Computed values

rhombohedral SrPb2SbAs [R3m] was studied in QSGW with the vertex, where its vertex-corrected QSGW band gap equals 0.49 eV and its minimum vertical gap E_g,dir at the vertex-corrected QSGW level equals 0.61 eV.